Calculated properties

Task: estimate the r²SCAN result for Sc3TaPt12 intermetallic (P4/mmm).
Answer: E_above_hull 0.0 meV/atom, cohesive energy 6.56 eV per atom, total DOS at the Fermi energy 0.45 per eV per atom, γ_bare 16.8 mJ/(mol K²), mass per unit volume 17.54 g/cc and formation energy with SOC -1.018 eV per atom

Q: What does r²SCAN give for Sr2AgAuP2 (strontium silver gold phosphide) (P-6m2)?
A: The E_above_hull is 2 meV/atom, the cohesive energy is 3.74 eV per atom, the total DOS at the Fermi energy is 0.011 per eV per atom, the γ_bare is 0.18 mJ/(mol K²), the mass per unit volume is 6.46 g/cc and the formation energy with SOC is -0.973 eV per atom.

Task: estimate the r²SCAN result for Sr6RhAu2 intermetallic (P2_1/c).
Answer: E_above_hull 10 meV/atom, cohesive energy 3.02 eV per atom, total DOS at the Fermi energy 0.54 per eV per atom, γ_bare 11.52 mJ/(mol K²), mass per unit volume 5.09 g/cc and formation energy with SOC -0.452 eV per atom

Task: estimate the r²SCAN result for LaPt2ZnGa2 intermetallic (P-3m1).
Answer: E_above_hull 63 meV/atom, cohesive energy 4.61 eV per atom, total DOS at the Fermi energy 0.50 per eV per atom, γ_bare 7.02 mJ/(mol K²), mass per unit volume 10.69 g/cc and formation energy with SOC -0.853 eV per atom

Q: What does r²SCAN give for Cu3Ag intermetallic (C2/m)?
A: The E_above_hull is 77 meV/atom, the cohesive energy is 3.56 eV per atom, the total DOS at the Fermi energy is 0.29 per eV per atom, the γ_bare is 2.76 mJ/(mol K²) and the mass per unit volume is 9.56 g/cc.

Task: estimate the r²SCAN result for Sr2Pt3AgSn4 intermetallic (P-4m2).
Answer: E_above_hull 13 meV/atom, cohesive energy 4.40 eV per atom, total DOS at the Fermi energy 0.41 per eV per atom, γ_bare 9.6 mJ/(mol K²), mass per unit volume 9.46 g/cc and formation energy with SOC -0.722 eV per atom

Q: What does r²SCAN give for Sr3Zn2In (P4/mmm)?
A: The E_above_hull is 48 meV/atom, the cohesive energy is 2.08 eV per atom, the total DOS at the Fermi energy is 0.59 per eV per atom, the γ_bare is 8.34 mJ/(mol K²) and the mass per unit volume is 4.58 g/cc.

Q: What does r²SCAN give for La2W3Si4 (P21/c)?
A: The E_above_hull is 143 meV/atom, the cohesive energy is 5.94 eV per atom, the total DOS at the Fermi energy is 0.37 per eV per atom, the γ_bare is 7.74 mJ/(mol K²), the mass per unit volume is 9.61 g/cc and the formation energy with SOC is -0.327 eV per atom.

Task: estimate the r2SCAN+rVV10 result for BaZnBi3 intermetallic (Pmn2_1).
Answer: E_above_hull 105 meV/atom, cohesive energy 2.70 eV per atom, total DOS at the Fermi energy 0.34 per eV per atom, γ_bare 4.05 mJ/(mol K²), mass per unit volume 8.56 g/cc and formation energy with SOC -0.396 eV per atom

Q: What does r²SCAN give for NiPt2 intermetallic (Pnma)?
A: The E_above_hull is 24 meV/atom, the cohesive energy is 5.44 eV per atom, the total DOS at the Fermi energy is 0.65 per eV per atom, the γ_bare is 4.56 mJ/(mol K²), the mass per unit volume is 17.55 g/cc and the formation energy with SOC is -0.088 eV per atom.

Task: estimate the r²SCAN result for AuSn2S (R-3m).
Answer: E_above_hull 102 meV/atom, cohesive energy 3.43 eV per atom, total DOS at the Fermi energy 0.39 per eV per atom, γ_bare 3.68 mJ/(mol K²), mass per unit volume 8.46 g/cc and formation energy with SOC -0.203 eV per atom

Q: What does r²SCAN give for SrCo2C2 (I4/mmm)?
A: The E_above_hull is 79 meV/atom, the cohesive energy is 5.31 eV per atom, the total DOS at the Fermi energy is 0.23 per eV per atom, the γ_bare is 2.70 mJ/(mol K²) and the mass per unit volume is 6.22 g/cc.

Q: What does r²SCAN give for Ti3Ni2Al3 intermetallic (P-62m)?
A: The E_above_hull is 59 meV/atom, the cohesive energy is 4.75 eV per atom, the total DOS at the Fermi energy is 0.73 per eV per atom, the γ_bare is 13.68 mJ/(mol K²) and the mass per unit volume is 4.82 g/cc.

Q: What does r²SCAN give for LaYInAl (P4mm)?
A: The E_above_hull is 65 meV/atom, the cohesive energy is 4.03 eV per atom, the total DOS at the Fermi energy is 0.53 per eV per atom, the γ_bare is 4.96 mJ/(mol K²) and the mass per unit volume is 5.66 g/cc.

Q: What does r²SCAN give for Ba2Pd5Zn12 intermetallic (R-3m)?
A: The E_above_hull is 87 meV/atom, the cohesive energy is 2.59 eV per atom, the total DOS at the Fermi energy is 0.41 per eV per atom, the γ_bare is 18.4 mJ/(mol K²) and the mass per unit volume is 7.80 g/cc.

Task: estimate the r2SCAN+U+rVV10 result for AuVI6 (C2/m).
Answer: E_above_hull 59 meV/atom, total DOS at the Fermi energy 0.43 per eV per atom, γ_bare 8.16 mJ/(mol K²), mass per unit volume 5.92 g/cc and formation energy with SOC -0.251 eV per atom